{"formula": "CaSnCl6", "sg": "C2/m", "xc": "HSE06", "calculated band gap [eV]": 3.81}
{"formula": "Cs₂NaAs₃O₉", "sg": "No. 14", "xc": "Boltzmann equation in r2SCAN", "mean relative spectral width of the phonon modes at 300 K from Boltzmann transport theory at the r²SCAN level [%]": 23.40}
{"formula": "Ti4CuGe3", "sg": "I4/mcm", "xc": "r2SCAN", "nearest-neighbour Cu–Cu distance [Å]": 2.48, "nearest-neighbour Ge–Ge distance [Å]": 2.48, "Cu–Ge nearest-neighbor distance [Å]": 2.51, "Ti–Ge nearest-neighbor distance [Å]": 2.63}
{"formula": "YSc₂Ni₃", "sg": "No. 123", "xc": "r2SCAN", "D_calc [g/cm³]": 5.879, "average distance from each atom to its closest neighbor [Å]": 2.742, "lattice constant a [Å]": 3.216, "c-axis length [Å]": 9.692, "mean radius of the first coordination shell around the nickel site [Å]": 2.939}
{"formula": "BaB₂F₈", "sg": "No. 164", "xc": "HSE06+BSE", "lowest direct exciton binding energy [eV]": 1.720, "optical gap (lowest bright exciton) [eV]": 8.553, "RI at 589 nm (incl. excitons)": 1.435}
{"formula": "SrAgLaIn", "sg": "No. 99", "case": "in the SrMgLaIn lattice", "xc": "LAK", "remark": "doubtful", "average vF [10⁵ m/s]": 3.121}
{"formula": "Ca2Ag7", "sg": "Cmcm", "xc": "r2SCAN", "resistivity × MFP, worst axis [×10⁻¹⁶ Ω m²]": 18.6}
{"formula": "PdSiSO₂", "sg": "No. 51", "case": "pressure: 4 GPa", "xc": "r2SCAN+rVV10", "remark": "without LO-TO splitting", "highest optical phonon frequency at Γ [cm-1]": 1053}
{"formula": "CaSnCl₄", "sg": "No. 12", "case": "in the CaSnBr₄ lattice", "xc": "LDA", "lowest q = 0 optical phonon frequency ν_opt (minus sign if imaginary) [cm-1]": 37.39}
{"formula": "Zr₃CrAl₂C₂", "sg": "No. 156", "xc": "PBEsol", "formation energy [eV per atom]": -0.51}
{"formula": "Ta₄GeC₂", "sg": "No. 63", "xc": "r2SCAN", "DOS at the Fermi level (SOC included) [per eV per atom]": 0.34}
{"formula": "Cu₄GeS₄", "sg": "No. 14", "xc": "r2SCAN shifted to the HSE06 gap", "refractive index (589 nm, 30° from c)": 3.16, "n (E ∥ b, λ = 589 nm)": 3.28, "index of refraction at 589 nm along a principal axis tilted 40° from a": 3.29}
{"formula": "In₄MnPd₅", "sg": "No. 123", "xc": "SevenNet-l3i5 (machine-learned potential)", "remark": "not the ground state", "cell volume per atom [Å^3/atom]": 17.5}
{"formula": "Cu₂Ga₂O₅", "sg": "No. 2", "xc": "r2SCAN", "magnetic moment [μB per atom]": 0.00}
{"formula": "amorphous Al72Hf12Zr9Y7 oxide", "xc": "r2SCAN+rVV10", "remark": "a learned potential made the glass", "material density [g/cm³]": 4.56}
{"formula": "Bi₂₅FeO₄₀", "sg": "No. 195", "xc": "r2SCAN+U", "VBM offset between the two spin channels [eV]": 0.07, "fully spin-polarised energy range at the bottom of the conduction band [eV]": 0.00}
{"formula": "BaCuAsS₃", "sg": "No. 55", "xc": "r2SCAN", "average QTAIM atomic volume of Ba [Å³]": 26.2, "average QTAIM atomic volume of Cu [Å³]": 14.3, "average QTAIM atomic volume of As [Å³]": 24.1, "average QTAIM atomic volume of S [Å³]": 27.8}
{"formula": "Sc3Ru2Ga", "sg": "P4/mmm", "xc": "PBEsol", "incompressibility [GPa]": 125}
{"formula": "chalcopyrite CdSnP₂", "xc": "PBE+D3", "remark": "of the electrons alone, at long wavelengths", "refractive index n": 3.56, "n_max − n_min": 0.0769, "expt.": "refractive index 3.1 (chalcopyrite, at 1600 nm)"}
{"formula": "Tl₂MgVCl₆", "sg": "No. 14", "xc": "r2SCAN+U", "formation energy [eV per atom]": -1.60}
{"formula": "CdIn₂SnAs₃P", "sg": "No. 8", "case": "Cm site ordering, fraction of unlike pairs = 50%", "xc": "r2SCAN", "D_calc [g/cm³]": 5.358, "average distance from each atom to its closest neighbor [Å]": 2.586, "lattice constant a [Å]": 12.14, "lattice parameter b [Å]": 8.558, "c-axis length [Å]": 8.546, "∠(a, c) of the conventional cell [°]": 90.09}
{"formula": "Ca₂Cu₂Ge₃", "sg": "No. 63", "xc": "r2SCAN", "occupation n_3d per Cu atom": 9.8, "band center ε_3d − EF of occupied Cu states [eV]": -3.03, "occupation n_4s per Ge atom": 1.5, "band center ε_4s − EF of occupied Ge states [eV]": -8.63, "occupation n_4p per Ge atom": 3.5, "band center ε_4p − EF of occupied Ge states [eV]": -2.71}
{"formula": "CsRbGeBr₄", "sg": "No. 107", "case": "biaxially strained by +1% in the (110) plane", "xc": "PBEsol", "calculated smallest valence-to-conduction band gap at the same k-point [eV]": 1.049}
{"formula": "Hf4Rh5Ir", "sg": "C2/m", "case": "(010) surface", "xc": "r2SCAN", "surface formation energy [J/m2]": 2.29}
{"formula": "LiSrNb₂O₆F", "sg": "No. 119", "xc": "r2SCAN with spin–orbit coupling", "energy separation of the spin-split valence bands [meV]": 0.00, "spin splitting ΔCB [meV]": 0.00}
{"formula": "alpha-quartz SiO2", "sg": "P3221", "case": "C on O's site next to Zr on Si's site", "xc": "PBE0", "remark": "C_O–Zr_Si(-1) has rearranged away from the named sites; C_O–Zr_Si(-2) has rearranged away from the named sites", "trap level Et − Ev (1−/2−) [eV]": 5.34}
{"formula": "Cs₃B₆H₁₂Se₄Br", "sg": "No. 186", "xc": "r2SCAN", "maximum phonon wavenumber [cm-1]": 2550, "highest zone-centre LO frequency [cm-1]": 2550, "average phonon frequency ⟨ω⟩ [cm-1]": 795, "Debye temperature ΘD based on the mean phonon frequency ⟨ω⟩ [K]": 1525, "maximum phonon gap width Δω_max [cm-1]": 1320, "ZPVE [meV per atom]": 147.8}
{"formula": "V5Al", "sg": "Cmmm", "case": "at 5 GPa", "xc": "PET-OMat-S (machine-learned potential)", "lowest q = 0 optical phonon frequency ν_opt (minus sign if imaginary) [cm-1]": 148.4}
{"formula": "CsRbAg₂I₄", "sg": "No. 23", "xc": "r2SCAN+rVV10", "occupation n_5p per I atom": 5.6, "centre of gravity of the occupied I 5p states with respect to the top of the valence band [eV]": -1.42}
{"formula": "TiPdAu₆", "sg": "No. 12", "case": "uniaxial [100] strain of +2%", "xc": "EAM (force field)", "cell volume per atom [Å^3/atom]": 17.0}
{"formula": "CuInSn", "sg": "No. 166", "xc": "r2SCAN", "formation energy [eV per atom]": -0.01}
{"formula": "Ni₂B", "sg": "No. 140", "case": "under biaxial strain of +2% in the (001) plane, other dimensions fixed", "xc": "PET-MAD-S 1.6 (machine-learned potential)", "lowest q = 0 optical phonon frequency ν_opt (minus sign if imaginary) [cm-1]": 121.9}